Computed values

Task: estimate the r2SCAN+rVV10 result for the (011) surface of Cs3HgBr5 (space group Pnma) (ending in Br over Br and Hg).
Answer: outer atoms move out from slab middle (Br) -0.43 Å

Task: estimate the r2SCAN+U result for the clinopyroxene NaMnGe2O6(11-1) surface (top layer NaO, then Ge).
Answer: outer atoms move out from slab middle (Na) 0.25 Å and outer atoms move out from slab middle (O) -0.19 Å

Task: estimate the r2SCAN result for the Ti3ZnC(110) surface (space group Pm-3m) (top layer a half-occupied layer of Ti, then TiZnC).
Answer: outer atoms move out from slab middle (Ti) -0.42 Å

Task: estimate the r2SCAN result for the (110) surface of CoZn13 (space group C2/m) (ending in Zn over 2 Zn).
Answer: outer atoms move out from slab middle (Zn) 0.06 Å

Task: estimate the r2SCAN+rVV10 result for the LaSn3S6(001) surface (space group P21/m) (top layer Sn, then S).
Answer: outer atoms move out from slab middle (Sn) -0.46 Å

Task: estimate the r2SCAN result for the (100) surface of fluorite-type PtAl2 (space group Fm-3m) (ending in half a plane of Pt over 2 Al).
Answer: outer atoms move out from slab middle (Pt) -0.20 Å

Q: What does r2SCAN give for the (210) surface of TiVP (space group Pnma) (ending in P over Ti)?
A: The outer atoms move out from slab middle (P) is 0.03 Å.

Task: estimate the r2SCAN result for the SmTl3(110) surface (space group Pm-3m) (top layer a half-occupied layer of Tl, then SmTl).
Answer: outer atoms move out from slab middle (Tl) -0.09 Å

Task: estimate the r2SCAN result for the barium calcium carbonate(100) surface (space group P21/m) (top layer O, then 2 O).
Answer: outer atoms move out from slab middle (O) -0.09 Å

Task: estimate the r2SCAN result for the Mo2RuB2(010) surface (space group Pnnm) (top layer B, then Ru).
Answer: outer atoms move out from slab middle (B) -0.21 Å

Task: estimate the r2SCAN result for the BaCuScSeS2(011) surface (space group Cmcm) (top layer Cu, then SeS).
Answer: outer atoms move out from slab middle (Cu) -0.34 Å

Q: What does r2SCAN+rVV10 give for the Ba3P2O(010) surface (space group Pbam) (top layer Ba, then O) (remark: The ionisation energy lies outside the usual range, so it may be wrong)?
A: The outer atoms move out from slab middle (Ba) is -0.03 Å.

Task: estimate the r2SCAN result for the DyAsTe(001) surface (space group Pnma) (top layer Dy, then Te).
Answer: outer atoms move out from slab middle (Dy) -0.40 Å

Task: estimate the r2SCAN+rVV10 result for the CdSc2Se4(111) surface (space group Fd-3m) (top layer a half-occupied layer of Sc, then Cd).
Answer: outer atoms move out from slab middle (Sc) -0.55 Å

Q: What does r2SCAN give for the ordered Mg0.5Zn0.5S(010) surface (space group Pmc21) (top layer ZnS, then MgS)?
A: The outer atoms move out from slab middle (Zn) is -0.53 Å and the outer atoms move out from slab middle (S) is 0.11 Å.

Task: estimate the r2SCAN result for the Ca2PdGe3(20-21) surface (space group P6/mmm) (top layer PdGe3, then 4 Ca).
Answer: outer atoms move out from slab middle (Pd) -0.36 Å

Task: estimate the r2SCAN result for the Sr3NiRhO6(11-20) surface (space group R-3c) (top layer 2 Sr, then 2 O).
Answer: outer atoms move out from slab middle (Sr) -0.15 Å

Q: What does r2SCAN give for the CrGa4(100) surface (space group Im-3m) (top layer a half-occupied layer of Cr, then 4 Ga)?
A: The outer atoms move out from slab middle (Cr) is -0.07 Å.

Task: estimate the r2SCAN+rVV10 result for the hexagonal GST(01-11) surface (top layer a half-occupied layer of Te, then Te and Sb).
Answer: outer atoms move out from slab middle (Te) 0.07 Å

Q: What does r2SCAN give for the IrVO5(110) surface (space group C2/c) (top layer a half-occupied layer of O, then V, O, a half-occupied layer of O and O)?
A: The outer atoms move out from slab middle (O) is 0.03 Å.

Task: estimate the r2SCAN result for the β1-trinickel silicide(111) surface (top layer Ni3Si, then Ni3Si).
Answer: outer atoms move out from slab middle (Ni) -0.02 Å and outer atoms move out from slab middle (Si) -0.01 Å

Q: What does r2SCAN give for the (101) surface of GdRu2Ge2 (space group I4/mmm) (ending in half a plane of Gd over Ru)?
A: The outer atoms move out from slab middle (Gd) is -0.41 Å.

Task: estimate the r2SCAN result for the (100) surface of PtSi (space group P4/nmm) (ending in PtSi over PtSi).
Answer: outer atoms move out from slab middle (Pt) -0.17 Å and outer atoms move out from slab middle (Si) -0.07 Å

Q: What does r2SCAN give for the Sc5Bi3S(11-22) surface (space group P63/mcm) (top layer Bi, then 2 Sc)?
A: The outer atoms move out from slab middle (Bi) is 0.01 Å.